{"formula": "Sr2LiPd4Sb3", "sg": "#115", "xc": "r2SCAN", "unit cell volume [Å³]": 224.0, "number of atoms in the cell": 10, "volume per atom [Å³]": 22.40}